DFT results

MoCu2 (P6/mmm, #191); EAM (force field); conventional cell volume (Z = 1): 41.70 Å³; volume per atom: 13.90 Å³
SiC (Ama2, #40); PET-OMAD-S (machine-learned potential); conventional cell volume (16 atoms): 176.4 Å³
Au2MgSiO4 (C2/m, #12); r2SCAN+D3(BJ); conventional cell volume (Z = 2): 178.4 Å³
D024 HfPd3; HSEsol; conventional cell volume (16 atoms): 245.6 Å³